Computed values

r2SCAN+U run on Fe11O12 (space group P-1) finished: ratio of bulk modulus to shear modulus = 2.53, P-wave velocity VP = 6.82 km/s, shear wave velocity = 3.47 km/s, average sound speed v_avg = 3.89 km/s, T_Debye = 531 K, minimum lattice thermal conductivity = 1.6 W m-1 K-1
r²SCAN run on Mg8AuZn2 (space group Immm) (remark: metallic, and in good metals electrons carry most of the heat) finished: ratio of bulk modulus to shear modulus = 1.96, P-wave velocity VP = 4.69 km/s, shear wave velocity = 2.58 km/s, average sound speed v_avg = 2.88 km/s, T_Debye = 318 K, minimum lattice thermal conductivity = 0.76 W m-1 K-1
r²SCAN run on Ga12PdTb4 (space group Im-3m) (remark: metallic, and in good metals electrons carry most of the heat) finished: ratio of bulk modulus to shear modulus = 1.45, P-wave velocity VP = 4.48 km/s, shear wave velocity = 2.69 km/s, average sound speed v_avg = 2.97 km/s, T_Debye = 334 K, minimum lattice thermal conductivity = 0.78 W m-1 K-1
r²SCAN run on Ca2YZn6 (space group P6/mmm) (remark: metallic, and in good metals electrons carry most of the heat) finished: ratio of bulk modulus to shear modulus = 2.26, P-wave velocity VP = 4.14 km/s, shear wave velocity = 2.19 km/s, average sound speed v_avg = 2.44 km/s, T_Debye = 264 K, minimum lattice thermal conductivity = 0.63 W m-1 K-1
r²SCAN run on I2LiO8V (space group P21/c) finished: ratio of bulk modulus to shear modulus = 1.36, P-wave velocity VP = 4.38 km/s, shear wave velocity = 2.67 km/s, average sound speed v_avg = 2.95 km/s, T_Debye = 373 K, minimum lattice thermal conductivity = 0.98 W m-1 K-1
r²SCAN run on Ga2Mg3PdY3 (space group P-62m) (remark: metallic, and in good metals electrons carry most of the heat) finished: ratio of bulk modulus to shear modulus = 1.63, P-wave velocity VP = 5.05 km/s, shear wave velocity = 2.94 km/s, average sound speed v_avg = 3.26 km/s, T_Debye = 345 K, minimum lattice thermal conductivity = 0.77 W m-1 K-1
r2SCAN+rVV10 run on Ba2MgAg3Sb4 (space group P-4m2) (remark: metallic, and in good metals electrons carry most of the heat) finished: ratio of bulk modulus to shear modulus = 2.15, P-wave velocity VP = 3.66 km/s, shear wave velocity = 1.96 km/s, average sound speed v_avg = 2.19 km/s, T_Debye = 216 K, minimum lattice thermal conductivity = 0.46 W m-1 K-1
r²SCAN run on GaIr2SiSr (space group P4/nmm) (remark: metallic, and in good metals electrons carry most of the heat) finished: ratio of bulk modulus to shear modulus = 2.33, P-wave velocity VP = 4.68 km/s, shear wave velocity = 2.44 km/s, average sound speed v_avg = 2.73 km/s, T_Debye = 310 K, minimum lattice thermal conductivity = 0.77 W m-1 K-1
r2SCAN+rVV10 run on ClInO3Te (space group P21/c) finished: ratio of bulk modulus to shear modulus = 1.68, P-wave velocity VP = 3.89 km/s, shear wave velocity = 2.24 km/s, average sound speed v_avg = 2.49 km/s, T_Debye = 292 K, minimum lattice thermal conductivity = 0.72 W m-1 K-1
r²SCAN run on Sr2Au4ZnSi3 (space group P-4m2) (remark: metallic, and in good metals electrons carry most of the heat) finished: ratio of bulk modulus to shear modulus = 2.58, P-wave velocity VP = 3.90 km/s, shear wave velocity = 1.97 km/s, average sound speed v_avg = 2.21 km/s, T_Debye = 242 K, minimum lattice thermal conductivity = 0.59 W m-1 K-1
r2SCAN+rVV10 run on C10H6N2O4 (space group P-1) finished: ratio of bulk modulus to shear modulus = 2.37, P-wave velocity VP = 3.46 km/s, shear wave velocity = 1.80 km/s, average sound speed v_avg = 2.01 km/s, T_Debye = 280 K, minimum lattice thermal conductivity = 0.86 W m-1 K-1
r²SCAN run on O9Se2Ta2 (space group P21/c) finished: ratio of bulk modulus to shear modulus = 1.79, P-wave velocity VP = 4.42 km/s, shear wave velocity = 2.50 km/s, average sound speed v_avg = 2.78 km/s, T_Debye = 339 K, minimum lattice thermal conductivity = 0.88 W m-1 K-1
r²SCAN run on GeKLi3O4 (space group P-1) finished: ratio of bulk modulus to shear modulus = 1.62, P-wave velocity VP = 6.26 km/s, shear wave velocity = 3.64 km/s, average sound speed v_avg = 4.04 km/s, T_Debye = 535 K, minimum lattice thermal conductivity = 1.5 W m-1 K-1
r²SCAN run on Cu2PtSc2 (space group Immm) (remark: metallic, and in good metals electrons carry most of the heat) finished: ratio of bulk modulus to shear modulus = 3.51, P-wave velocity VP = 4.50 km/s, shear wave velocity = 2.04 km/s, average sound speed v_avg = 2.30 km/s, T_Debye = 270 K, minimum lattice thermal conductivity = 0.74 W m-1 K-1
r²SCAN run on Al2Au2Pr (space group P4/nmm) (remark: metallic, and in good metals electrons carry most of the heat) finished: ratio of bulk modulus to shear modulus = 2.43, P-wave velocity VP = 4.16 km/s, shear wave velocity = 2.15 km/s, average sound speed v_avg = 2.40 km/s, T_Debye = 262 K, minimum lattice thermal conductivity = 0.63 W m-1 K-1
r²SCAN run on Mg2PdSi2 (space group C2/m) (remark: metallic, and in good metals electrons carry most of the heat) finished: ratio of bulk modulus to shear modulus = 2.66, P-wave velocity VP = 5.86 km/s, shear wave velocity = 2.93 km/s, average sound speed v_avg = 3.29 km/s, T_Debye = 380 K, minimum lattice thermal conductivity = 0.98 W m-1 K-1
r2SCAN+rVV10 run on Pb2HgO2Cl2 (space group C2/m) finished: ratio of bulk modulus to shear modulus = 2.73, P-wave velocity VP = 2.77 km/s, shear wave velocity = 1.37 km/s, average sound speed v_avg = 1.54 km/s, T_Debye = 165 K, minimum lattice thermal conductivity = 0.40 W m-1 K-1
r²SCAN run on La6ScY5 (space group Immm) (remark: metallic, and in good metals electrons carry most of the heat) finished: ratio of bulk modulus to shear modulus = 1.62, P-wave velocity VP = 3.32 km/s, shear wave velocity = 1.94 km/s, average sound speed v_avg = 2.15 km/s, T_Debye = 196 K, minimum lattice thermal conductivity = 0.38 W m-1 K-1
r2SCAN+rVV10 run on PtTe3Y4 (space group Cmmm) (remark: metallic, and in good metals electrons carry most of the heat) finished: ratio of bulk modulus to shear modulus = 1.88, P-wave velocity VP = 3.94 km/s, shear wave velocity = 2.20 km/s, average sound speed v_avg = 2.45 km/s, T_Debye = 239 K, minimum lattice thermal conductivity = 0.50 W m-1 K-1
r²SCAN run on La4MgO13Si3 (space group P63) finished: ratio of bulk modulus to shear modulus = 2.36, P-wave velocity VP = 6.14 km/s, shear wave velocity = 3.20 km/s, average sound speed v_avg = 3.58 km/s, T_Debye = 451 K, minimum lattice thermal conductivity = 1.3 W m-1 K-1
r2SCAN+rVV10 run on Bi3Ca2Pt2 (space group C2/m) (remark: metallic, and in good metals electrons carry most of the heat) finished: ratio of bulk modulus to shear modulus = 3.97, P-wave velocity VP = 3.04 km/s, shear wave velocity = 1.32 km/s, average sound speed v_avg = 1.49 km/s, T_Debye = 151 K, minimum lattice thermal conductivity = 0.37 W m-1 K-1
r²SCAN run on CoMgSn4 (space group I4/mcm) (remark: metallic, and in good metals electrons carry most of the heat) finished: ratio of bulk modulus to shear modulus = 2.38, P-wave velocity VP = 3.76 km/s, shear wave velocity = 1.95 km/s, average sound speed v_avg = 2.19 km/s, T_Debye = 233 K, minimum lattice thermal conductivity = 0.55 W m-1 K-1
r²SCAN run on BaGaPt (space group P213) (remark: metallic, and in good metals electrons carry most of the heat) finished: ratio of bulk modulus to shear modulus = 4.69, P-wave velocity VP = 3.01 km/s, shear wave velocity = 1.23 km/s, average sound speed v_avg = 1.39 km/s, T_Debye = 138 K, minimum lattice thermal conductivity = 0.34 W m-1 K-1
r²SCAN run on Au2HfRh (space group Pmmn) (remark: metallic, and in good metals electrons carry most of the heat) finished: ratio of bulk modulus to shear modulus = 3.33, P-wave velocity VP = 4.00 km/s, shear wave velocity = 1.85 km/s, average sound speed v_avg = 2.09 km/s, T_Debye = 243 K, minimum lattice thermal conductivity = 0.65 W m-1 K-1
r²SCAN run on AuRuSc2 (space group P4/mmm) (remark: metallic, and in good metals electrons carry most of the heat) finished: ratio of bulk modulus to shear modulus = 2.67, P-wave velocity VP = 4.67 km/s, shear wave velocity = 2.33 km/s, average sound speed v_avg = 2.62 km/s, T_Debye = 299 K, minimum lattice thermal conductivity = 0.76 W m-1 K-1
r²SCAN run on CFeRu2Sc (space group P4/mmm) (remark: metallic, and in good metals electrons carry most of the heat) finished: ratio of bulk modulus to shear modulus = 2.08, P-wave velocity VP = 6.64 km/s, shear wave velocity = 3.60 km/s, average sound speed v_avg = 4.01 km/s, T_Debye = 509 K, minimum lattice thermal conductivity = 1.4 W m-1 K-1
r²SCAN run on Au3Mg3Zn2 (space group Immm) (remark: metallic, and in good metals electrons carry most of the heat) finished: ratio of bulk modulus to shear modulus = 4.45, P-wave velocity VP = 3.39 km/s, shear wave velocity = 1.41 km/s, average sound speed v_avg = 1.59 km/s, T_Debye = 185 K, minimum lattice thermal conductivity = 0.53 W m-1 K-1
r2SCAN+rVV10 run on BiS4Tl5 (space group C2/m) finished: ratio of bulk modulus to shear modulus = 2.01, P-wave velocity VP = 2.37 km/s, shear wave velocity = 1.29 km/s, average sound speed v_avg = 1.44 km/s, T_Debye = 141 K, minimum lattice thermal conductivity = 0.30 W m-1 K-1
r²SCAN run on BCaNi4 (space group P6/mmm) (remark: metallic, and in good metals electrons carry most of the heat) finished: ratio of bulk modulus to shear modulus = 2.26, P-wave velocity VP = 6.08 km/s, shear wave velocity = 3.20 km/s, average sound speed v_avg = 3.58 km/s, T_Debye = 463 K, minimum lattice thermal conductivity = 1.3 W m-1 K-1
r²SCAN run on As8Au3O10Sm10 (space group I4/m) (remark: metallic, and in good metals electrons carry most of the heat) finished: ratio of bulk modulus to shear modulus = 2.49, P-wave velocity VP = 4.24 km/s, shear wave velocity = 2.17 km/s, average sound speed v_avg = 2.43 km/s, T_Debye = 270 K, minimum lattice thermal conductivity = 0.66 W m-1 K-1
r²SCAN run on cubic perovskite BaO3Pa finished: ratio of bulk modulus to shear modulus = 2.24, P-wave velocity VP = 5.10 km/s, shear wave velocity = 2.70 km/s, average sound speed v_avg = 3.02 km/s, T_Debye = 342 K, minimum lattice thermal conductivity = 0.85 W m-1 K-1
r²SCAN run on AuCa2LiN2 (space group P42/mnm) finished: ratio of bulk modulus to shear modulus = 1.80, P-wave velocity VP = 5.15 km/s, shear wave velocity = 2.91 km/s, average sound speed v_avg = 3.24 km/s, T_Debye = 381 K, minimum lattice thermal conductivity = 0.96 W m-1 K-1